First-principles data

Within r2SCAN+D4, tetradymite-type Sb2Te2Se [R-3m] is found to have a net magnetic moment of 0.00 μB per atom.
Within r²SCAN, TlLaCdSe3 [R3m] is found to have a net magnetic moment of 0.00 μB per atom.
Be₂PtRu [Fm3̄m] was studied in r²SCAN, where its net magnetic moment equals 0.00 μB per atom.
F₆KPdRh [P4mm] was studied in HSE, where its net magnetic moment equals 0.01 μB per atom.
Within r²SCAN, AgIMnSe [Cc] is found to have a net magnetic moment of 0.00 μB per atom.
Within r²SCAN, MgNb₂S₄ [Pm] is found to have a net magnetic moment of 0.00 μB per atom.
F₆K₂MoNa [Fm3̄m] was studied in r²SCAN, where its net magnetic moment equals 0.00 μB per atom.
Hf2Zr2CN3 [R-3m] was studied in r²SCAN, where its net magnetic moment equals 0.00 μB per atom.
Within r²SCAN, CrN₄Sr₃ [Pbca] is found to have a net magnetic moment of 0.00 μB per atom.
Nb₂S [P4/nmm] was studied in r2SCAN+rVV10, where its net magnetic moment equals 0.00 μB per atom.
Within r²SCAN, thiospinel Fe₂NiS₄ is found to have a net magnetic moment of 0.00 μB per atom.
MoPSi [C2/m] was studied in r²SCAN, where its net magnetic moment equals 0.00 μB per atom.
Within r²SCAN, MgO₅Ti₃ [Cm] is found to have a net magnetic moment of 0.00 μB per atom.
CuLiS₄Ta₂ [R3̄m] was studied in BEEF-vdW, where its net magnetic moment equals 0.00 μB per atom.
Within r²SCAN, AgKS [P6₃/mmc] is found to have a net magnetic moment of 0.00 μB per atom.
Within GGA-PBE, OsReTa [Ama2] is found to have a net magnetic moment of 0.00 μB per atom.